Simulation summary

According to PET-MAD-S 1.6 (machine-learned potential), RbAlP (space group C2/m) has a shear modulus (Hill average) of 21.50 GPa, a Young's modulus (Hill average) of 52.86 GPa, a Poisson's ratio (Hill average) of 0.229, a longitudinal speed of sound in a polycrystal of 4.478 km/s, a transverse speed of sound in a polycrystal of 2.654 km/s and an elastic Debye temperature of 295.4 K.

According to SevenNet-l3i5 (machine-learned potential), Sr₄SnPbS₆ (space group C2) has a shear modulus (Hill average) of 25.86 GPa, a Young's modulus (Hill average) of 66.18 GPa, a highest zone-centre vibration of the computed cell of 229.8 cm⁻¹, an energy of mixing from Sr2SnS3 and Sr2PbS3 in the C2/c structure of 0.990 meV/atom, a Poisson's ratio (Hill average) of 0.279 and a longitudinal speed of sound in a polycrystal of 4.396 km/s.

At the PET-OMat-S (machine-learned potential) level, VIr₄Fe₃ (space group I4/mmm) (remark: not the ground state; doubtful: it relaxed to a cell whose proportions differ from the given one's by over 8%) shows a shear modulus (Hill average) of 130.6 GPa, a Young's modulus (Hill average) of 306.4 GPa, an elastic constant C11 of 265.2 GPa, an elastic constant C12 of 73.01 GPa, an elastic constant C13 of 111.5 GPa and an elastic constant C33 of 290.7 GPa.

According to MACE-MPA-0 (machine-learned potential), YbAg2P2 (space group P-3m1) has a shear modulus (Hill average) of 26.85 GPa, a Young's modulus (Hill average) of 71.43 GPa, an elastic constant C11 of 105.2 GPa, an elastic constant C12 of 55.90 GPa, an elastic constant C13 of 48.55 GPa and an elastic constant C33 of 115.0 GPa.